{"compound": "amorphous Mo59Ta29Ni12", "method": "DFT-r2SCAN", "remark": "a learned potential made the glass; some cells are partly ordered", "harmonic heat capacity (100 K) [J/(g K)]": 0.143, "harmonic heat capacity (150 K) [J/(g K)]": 0.176, "harmonic heat capacity (200 K) [J/(g K)]": 0.191, "harmonic heat capacity (250 K) [J/(g K)]": 0.199, "harmonic heat capacity (300 K) [J/(g K)]": 0.204, "harmonic heat capacity (400 K) [J/(g K)]": 0.208}
{"compound": "amorphous 68.3ZrO₂-16.2Ta₂O₅-12SiO₂-3.6Nb₂O₅ (mol%)", "method": "r²SCAN+rVV10", "remark": "a learned potential made the glass", "harmonic heat capacity (100 K) [J/(g K)]": 0.160, "harmonic heat capacity (150 K) [J/(g K)]": 0.246, "harmonic heat capacity (200 K) [J/(g K)]": 0.313, "harmonic heat capacity (250 K) [J/(g K)]": 0.364, "harmonic heat capacity (300 K) [J/(g K)]": 0.402, "harmonic heat capacity (400 K) [J/(g K)]": 0.452}
{"compound": "a-Ga₂₃Se₇₀Te₇", "method": "r²SCAN+rVV10", "remark": "a learned potential made the glass", "harmonic heat capacity (500 K) [J/(g K)]": 0.305, "harmonic heat capacity (600 K) [J/(g K)]": 0.307}
{"compound": "amorphous In16As7Se77", "method": "r²SCAN+rVV10", "remark": "a learned potential made the glass", "harmonic heat capacity (100 K) [J/(g K)]": 0.218, "harmonic heat capacity (150 K) [J/(g K)]": 0.253, "harmonic heat capacity (200 K) [J/(g K)]": 0.270, "harmonic heat capacity (250 K) [J/(g K)]": 0.278, "harmonic heat capacity (300 K) [J/(g K)]": 0.283, "harmonic heat capacity (400 K) [J/(g K)]": 0.289}